Q: What does r²SCAN give for Mn3NiSb4 (P63/mmc)?
A: The unit cell volume is 322.4 Å³ and the number of atoms in the cell is 16.

Task: estimate the GGA-PBE result for CsAlTe₂ (C2/c, no. 15).
Answer: unit-cell volume 697.3 Å³ and number of formula units Z 4

Task: estimate the r²SCAN result for Ac₃Cu₂AmO₈ (P4mm, no. 99).
Answer: volume of the conventional unit cell (Z = 1) 209.3 Å³

Q: What does r²SCAN give for aluminum orthoarsenate (I4̄, no. 82)?
A: The unit-cell volume (Z = 2) is 195.2 Å³.

Q: What does PET-OMat-S (machine-learned potential) give for YAuZn2Ge (I4mm)?
A: The unit cell volume (Z = 2) is 192.2 Å³.

Task: estimate the r²SCAN result for BaTa2O6 (P-31m).
Answer: conventional cell volume (9 atoms) 140.8 Å³ and volume per atom 15.65 Å³

Task: estimate the PBE+D3(BJ) result for SnHfS2Te2 (Pm).
Answer: unit cell volume (Z = 1) 161.8 Å³ and volume per atom 26.96 Å³

Q: What does GGA-PBEsol give for CuPt-ordered InSb₀.₅As₀.₅?
A: The unit cell volume (hexagonal axes, 12 atoms) is 375.8 Å³.

Q: What does r²SCAN give for Sr₂NiPd₄Ge₃ (P4̄m2, no. 115)?
A: The unit cell volume (Z = 1) is 192.4 Å³.

Task: estimate the SCAN result for In₃AlGa₂P₆ (P31m, no. 157).
Answer: volume of the unit cell 274.1 Å³, number of atoms in the cell 12 and volume per atom 22.84 Å³

Q: What does r²SCAN give for In₂Al₃As₃P₂ (R3m, no. 160)?
A: The volume of the conventional unit cell (hexagonal axes) is 719.6 Å³ and the number of formula units Z is 3.

Q: What does r²SCAN give for full-Heusler Ni₂ZrIn?
A: The unit-cell volume (16 atoms) is 246.4 Å³.